DFT results

compound & symmetry & method & remark & mean electronic dielectric constant ε_∞ & zero-frequency electronic refractive index (directional average) \\
\hline
Zn5Se2S2Te & Imm2 & PBEsol & doubtful & 7.300 & 2.702 \\